DFT results

Crystal & Symmetry & Method & K$_{0}$ [GPa] \\
\hline
tetragonal FePd$_{5}$Zn$_{4}$ & P4/mmm, tetragonal & r2SCAN & 157 \\